Calculated properties

[HSE06] Y2Zr2O7 (space group P-1): calculated direct gap Eg^dir = 5.21 eV, calculated SOC-corrected band gap = 4.97 eV
[HSE06] CsLa3F10 (space group Fm-3m): calculated direct gap Eg^dir = 8.92 eV, calculated SOC-corrected band gap = 8.87 eV
[r2SCANh] Ni5O6 (space group C2/m): calculated direct gap Eg^dir = 1.41 eV, mass density = 6.22 g/cm^3, ΔE vs. competing phases = 52 meV/atom
[r2SCAN+rVV10] Rb2GaAlSe4 (space group Fddd): calculated direct gap Eg^dir = 2.77 eV